First-principles data

When an interstitial hydrogen atom in hexagonal delafossite CuO2Y is calculated with HSE, the transition level above valence band (+1/0) is 1.71 eV, the transition level below conduction band (+1/0) is 2.24 eV, the transition level above valence band (0/-1) is 2.02 eV and the transition level below conduction band (0/-1) is 1.93 eV.
When La on Ca's site in CaTe2O5 (P21/c) is calculated with HSE, the transition level above valence band (+1/-1) is 3.71 eV and the transition level below conduction band (+1/-1) is 1.01 eV.
We ran r²SCAN with HSE06 band edges on gold incorporated on the silicon sublattice in zinc-blende GeSi (F-43m, cubic) (remark: further charges may be stable) and found that its transition level above valence band (0/-1) is 0.62 eV and its transition level below conduction band (0/-1) is 0.48 eV.
We ran r²SCAN with HSE06 band edges on germanium incorporated on the phosphorus sublattice in monoclinic magnesium tetraphosphide (MgP4) (P21/c, monoclinic) (atomic position 4e: 0.4, 0.61, 0.1) and found that its transition level above valence band (0/-1) is 0.08 eV and its transition level below conduction band (0/-1) is 1.12 eV.